Calculated properties

With DFT (r2SCAN), we obtain for Mg₂VN₃ [Cmc2₁] (temperature: 300, grain: 20) a lattice contribution to the c-axis thermal conductivity at 300 K from Boltzmann transport theory at the r2SCAN level of 36.50 W/m-K.

Calculations on Cu4TiTe4 [I-42m] (temperature: 300) with DFT (r2SCAN) yield a lattice contribution to the c-axis thermal conductivity at 300 K from Boltzmann transport theory at the r2SCAN level of 3.30 W/m-K.